DFT results

When Ba2AgSbO6 [I4/m] is calculated with DFT-r2SCAN, the average on-site force constant of Ag is 316 N/m, the average on-site force constant of Ba is 99 N/m, the average on-site force constant of Sb is 485 N/m and the average on-site force constant of O is 156 N/m.
We ran DFT-r2SCAN on Ba3Al5 [P63/mmc] and found that its average on-site force constant of Ba is 52 N/m and its average on-site force constant of Al is 69 N/m.
When γ-P₃N₅ is calculated with DFT-r2SCAN, the average on-site force constant of P is 694 N/m and the average on-site force constant of N is 494 N/m.
When HgCdTeSe [#160] is calculated with r2SCAN+rVV10, the average on-site force constant of Hg is 73 N/m, the average on-site force constant of Cd is 72 N/m, the average on-site force constant of Te is 111 N/m and the average on-site force constant of Se is 100 N/m.
When lanthanum aluminum chromium oxide (La₂AlCrO₆) [#12] is calculated with r2SCAN+U, the average on-site force constant of La is 184 N/m, the average on-site force constant of Al is 301 N/m, the average on-site force constant of Cr is 398 N/m and the average on-site force constant of O is 195 N/m.
When Co3NiSi8 [Pm-3m] is calculated with DFT-r2SCAN, the average on-site force constant of Co is 257 N/m, the average on-site force constant of Ni is 213 N/m and the average on-site force constant of Si is 181 N/m.
We ran r2SCAN+U on AgNiInF6 [P-31c] and found that its average on-site force constant of Ag is 52 N/m, its average on-site force constant of Ni is 237 N/m, its average on-site force constant of In is 341 N/m and its average on-site force constant of F is 113 N/m.
We ran DFT-r2SCAN on PrCd [Pm-3m] and found that its average on-site force constant of Pr is 65 N/m and its average on-site force constant of Cd is 42 N/m.
We ran r2SCAN+rVV10 on ReO₂Cl₃ [#58] and found that its average on-site force constant of Re is 833 N/m, its average on-site force constant of O is 345 N/m and its average on-site force constant of Cl is 109 N/m.
When cesium aluminum oxide (CsAlO₂) [#227] is calculated with DFT-r2SCAN, the average on-site force constant of Cs is 55 N/m, the average on-site force constant of Al is 452 N/m and the average on-site force constant of O is 250 N/m.
We ran DFT-r2SCAN on YScCF₂ [#156] and found that its average on-site force constant of Y is 216 N/m, its average on-site force constant of Sc is 155 N/m, its average on-site force constant of C is 173 N/m and its average on-site force constant of F is 100 N/m.
We ran DFT-r2SCAN on lanthanum tantalum oxide (La₃TaO₇) [#2] and found that its average on-site force constant of La is 199 N/m, its average on-site force constant of Ta is 425 N/m and its average on-site force constant of O is 161 N/m.